1. Y2Au4Ga5 in Fmmm: DFT (r2SCAN) bandwidth of hyperbolic dispersion 0.00 eV, mean ε2 over 800–2500 nm (interband only, no Drude term) 43
2. cubic LiTiRhPb in F4̄3m, No. 216, lattice parameters set to LiZrRhPb values: DFT (r2SCAN) calculated electronic band gap 1.01 eV
3. monoclinic Ca₂CoAlO₆ in C2/m, No. 12: DFT (r2SCAN) mean density of states in a window of roughly ±0.2 eV centred on EF 0.389 states/eV per atom, DOS spin polarization near EF -99.82 %, largest atomic spin magnetic moment 1.144 Bohr magnetons
4. monoclinic Cu₂ZnSiTe₂S₂ in C2, No. 5, T/K = 300: DFT (r2SCAN) cubic anharmonic force as a percentage of the harmonic force at classical thermal displacements 21, percent of heat-carrying phonon scattering due to four-phonon processes 12, tunnelling contribution as a percentage of thermal conductivity 1
5. trigonal MgScNpO₆ in P3̄1c, No. 163: DFT (r2SCAN) abs(CQ) for Sc 2.60 MHz, highest ν_NQR(Sc) 0.557 MHz, principal EFG component Vzz at the Np site 20.7 ×10²¹ V/m², asymmetry parameter of the electric field gradient at Np 0.00, principal EFG component Vzz at the O site 3.55 ×10²¹ V/m², asymmetry parameter of the electric field gradient at O 0.55
6. orthorhombic Ta₂MoO₈ in Cmm2, No. 35: hybrid DFT (HSE06) (remark: doubtful: it includes the strain energy of another functional's geometry) E_form -2.57 eV/atom
7. (110) NaCl-type SnSb surface, outermost layer a half layer of SnSb, subsurface SnSb: r2SCAN+rVV10 vacuum work function 4.46 eV
8. baddeleyite (ZrO₂), Ga_Zr–Ti_Zr complex: DFT (r2SCAN) (remark: a level of Ga_Zr–Ti_Zr may be missing) E(0/-) - E_VBM 0.22 eV, E(-/2-) - E_VBM 3.57 eV, E(2-/3-) - E_VBM 4.35 eV